r2SCAN meta-GGA run on AgAu2Te4 [#15], neutral Au interstitial, 28-atom cell, μi = μi(pure element) finished: defect formation enthalpy ΔHf = 0.13 eV
SCAN+rVV10 run on zinc-blende ILi finished: calculated band gap = 4.93 eV [lab value: ILi (NaCl structure, Fm-3m): band gap = 6.1 eV]
r2SCAN + spin-orbit coupling run on Cu2MnGaS4 [I-42m] finished: Cu orbital moment for magnetization along the c axis = 0.019 μ_B, S orbital moment for magnetization along the c axis = -0.001 μ_B, Cu orbital moment for magnetization along the a axis = 0.027 μ_B, S orbital moment for magnetization along the a axis = -0.002 μ_B
G₀W₀@r2SCAN (with r2SCAN's spin-orbit coupling added) run on CN3O2Rb [#6] finished: calculated lowest direct G₀W₀ quasiparticle gap including SOC = 7.75 eV, calculated direct QP gap minus fundamental QP gap (G_0W_0, SOC included) = 0.42 eV
r2SCAN meta-GGA run on F6InLi2Rb [#148] finished: me* = 0.69 m_0
HSEsol run on Ga15In16P31Si2 [#6] finished: calculated band gap = 0.54 eV
rVV10 run on VZrS3Te [P3m1] finished: formation energy from the elements = -1.15 eV/atom
r2SCAN with HSE06 band edges run on BiO4Sc [#65], Mg replacing Sc (remark: further charges may be stable) finished: number of unpaired electrons per defect of charge 0 = 1, number of unpaired electrons per defect of charge -1 = 0.00